According to OFR2, the Vac_W⁰ defect (site 1 of 2) in trigonal TaNbW₂Se₈ [#156] (36-atom cell, from the pure elements) (remark: doubtful: it includes the strain energy of another functional's geometry) has a defect formation enthalpy ΔH_f of 4.8 eV.
According to DFT (r2SCAN), the Vac_As⁰ defect in tetragonal B₂AsP [#115] (32-atom cell) has a cell spin magnetic moment of 0.999 Bohr magnetons and a largest single-site spin moment (m_max) of 0.109 Bohr magnetons.